Computed values

Q: What does r2SCAN+rVV10 give for Mg(NO3)2·6H2O (space group P21/c)?
A: The mean atoms-in-molecules (AIM) charge on N is 0.91 e, the mean atoms-in-molecules (AIM) charge on H is 0.64 e, the mean atoms-in-molecules (AIM) charge on Mg is 1.79 e and the mean atoms-in-molecules (AIM) charge on O is -0.94 e.

Q: What does r2SCAN give for YSc5N6 (space group C2/m) (600 K)?
A: The a-axis lattice thermal conductivity is 6.9 W m-1 K-1, the lattice contribution to the b-axis thermal conductivity is 6.8 W m-1 K-1 and the lattice thermal conductivity along [001] is 7.2 W m-1 K-1.